Simulation summary

ErNiB4 (Pbam), (211) facet, top layer ErNiB4, then ErNiB4 by DFT (r2SCAN) -> outward relaxation of surface Er atoms relative to the slab center 0.02 Å, outward relaxation of surface Ni atoms relative to the slab center -0.20 Å
CaAgIn5 (P4/mmm) by DFT (r2SCAN) -> bulk modulus B 48 GPa
Ca2Au3In4Si2 (Cmmm) by DFT (r2SCAN) -> N_3d(EF) of Ca in states/(eV·Ca atom) 0.31, N_5d(EF) of Au in states/(eV·Au atom) 0.068, N_5s(EF) of In in states/(eV·In atom) 0.060, N_5p(EF) of In in states/(eV·In atom) 0.37, N_3p(EF) of Si in states/(eV·Si atom) 0.34
SrP3 (C2/m) by HSE06 with spin–orbit coupling -> intrinsic S at T = 600 K along the principal axis with the second-largest σ -419 uV/K, intrinsic S at T = 900 K along the principal axis with the second-largest σ -445 uV/K, thermoelectric power of the undoped crystal along its least conducting principal axis at 600 K -874 uV/K, thermoelectric power of the undoped crystal along its least conducting principal axis at 900 K -546 uV/K
ordered AlP0.375As0.5Sb0.125 (Pm), neutral aluminum-on-antimony antisite defect, 64-atom cell, from the pure elements by DFT (LDA) (remark: doubtful: it includes the strain energy of another functional's geometry) -> formation energy E_f 1.98 eV
Co2Al5 (P63/mmc), Pb substituting for Al (next to 6 Al and 6 Co), 1 in 20 by LAK (remark: doubtful: it includes the strain energy of another functional's geometry) -> energy of substitution 4.37 eV
ordered Rb1.5K0.5TlCl3 (C2/m) by r²SCAN+rVV10 -> isochoric specific heat capacity (298 K) 0.320 kJ/(kg K)
KBa2SrPOTe (Imm2) by r²SCAN+rVV10 -> V/N 32.2 Å^3/atom
SrN6 (Fddd) by hybrid DFT (HSE06) -> calculated band gap 4.99 eV
Se5S (C2) by r²SCAN+rVV10 -> density ρ 4.46 g/cm3, formation energy with respect to competing phases 9 meV per atom, E_coh per atom 2.76 eV per atom
GaAs(100)/ZnSnP2(100) interface, lattice match 2 by r²SCAN+rVV10 -> shortest interfacial contact distance 2.36 Å
LaTiNbO6 (C2) by DFT (r2SCAN) -> average atomic basin volume of lanthanum from Bader analysis 18.4 Å3, average atomic basin volume of titanium from Bader analysis 6.9 Å3, average atomic basin volume of niobium from Bader analysis 9.0 Å3, average atomic basin volume of oxygen from Bader analysis 14.0 Å3